1. Hf$_3$V$_8$Sn in P3m1: r²SCAN hafnium 5d occupation number per atom 3.1, mean energy of the filled hafnium 5d states measured from the Fermi level -1.54 eV, vanadium 3d occupation number per atom 4.0, mean energy of the filled vanadium 3d states measured from the Fermi level -1.35 eV, tin 5s occupation number per atom 1.3, mean energy of the filled tin 5s states measured from the Fermi level -8.48 eV
2. BCl2KO3Zn2 in No. 155, H_i, growth conditions giving the lowest defect formation energy: r2SCAN with HSE06 band edges defect formation energy with E$_F$ halfway between the VBM and CBM 1.32 eV
3. HgZn2Sn2Te5 in Imm2: DFT-LDA (remark: doubtful) electronic DOS in a window of about ±0.2 eV centered on the Fermi energy 0.273 states/eV per atom
4. RaCuCmSe3 in Cmcm: r2SCAN+rVV10 mean atoms-in-molecules (AIM) basin volume for Ra 30.5 Å³, mean atoms-in-molecules (AIM) basin volume for Cu 14.8 Å³, mean Bader volume per curium atom 19.8 Å³, mean atoms-in-molecules (AIM) basin volume for Se 32.4 Å³
5. RbCeON in R3m: r2SCAN shifted to the HSE06 gap RI at 589 nm (polarization ⊥ c) 2.51, refractive index along the c axis at 589 nm 2.12
6. Ca$_2$Ni$_3$ in Immm: r²SCAN Ca 3d projected DOS at the Fermi level (states/eV per Ca atom) 0.17, Ni 3d projected DOS at the Fermi level (states/eV per Ni atom) 0.64
7. scheelite-type yttrium tantalate, Ta$_{\mathrm{i}}$: r2SCAN with HSE06 band edges (remark: further charges may be stable) ZPL position for hole capture by a center of charge +3 3.07 eV, lattice relaxation energy for hole capture by the +3 charge state 1.06 eV, mean phonon energy of the q → q + 1 hole-capture transition with q = +3 68 meV, lower limit of the Huang-Rhys parameter for hole capture at q = +3 15.6, classical activation barrier to radiationless hole capture at a centre of charge +3 0.95 eV, emission peak energy for radiative hole capture in charge state +3 2.01 eV
8. SrFeP$_2$O$_7$ in P2$_1$/c, (001)-oriented surface, top layer O, then Sr, from the bulk band edges: r2SCAN+U valence band maximum below the vacuum level 5.5 eV
9. CuAu$_2$InO$_6$ in C2/c: r2SCAN+rVV10 elastic constant C$_{46}$ 20.3 GPa
10. Al (100)/SrBi$_2$Ta$_2$O$_9$ (100) stack: r2SCAN+rVV10 shortest interatomic distance across the interface 1.80 Å, interface dipole potential step ΔV -0.69 eV
11. LaRh$_3$C in Pm$\bar{3}$m: r²SCAN carbon 2p occupation number per atom 3.1, mean energy of the filled carbon 2p states measured from the Fermi level -5.69 eV
12. Ti$_4$C$_2$AsS in P$\bar{6}$m2: r²SCAN elastic constant C$_{11}$ 316 GPa, elastic constant C$_{12}$ 109 GPa, elastic constant C$_{13}$ 118 GPa, elastic constant C$_{33}$ 347 GPa, elastic constant C$_{44}$ 163 GPa
13. Ca2ZrO4 in Pbam: r²SCAN rigidity modulus 74 GPa, modulus of elasticity in tension 187 GPa
14. Ba$_3$LaBiS$_6$ in R$\bar{3}$c, at 600 K: r2SCAN+rVV10 median mean free path of heat-carrying phonons 10 nm, thermal-conductivity-weighted median phonon group velocity 2.1 km s⁻¹, median phonon scattering time for heat-carrying modes 4.5 ps
15. ordered LaGa$_{0.5}$Al$_{0.5}$ in Amm2: r²SCAN electric field gradient V$_{zz}$ at Ga -0.96 ×10²¹ V/m², quadrupole asymmetry parameter for gallium 0.36, magnitude of C$_Q$(Ga) 3.95 MHz, frequency of the uppermost Ga NQR line 2.02 MHz, electric field gradient V$_{zz}$ at Al -0.56 ×10²¹ V/m², quadrupole asymmetry parameter for aluminum 0.92
16. NiPtF$_6$ in R$\bar{3}$, at 600 K: r2SCAN+U frequency below which phonons contribute 50% of κ$_L$ in 100 nm grains 68 cm^-1, frequency below which phonons contribute 90% of κ$_L$ in 100 nm grains 185 cm^-1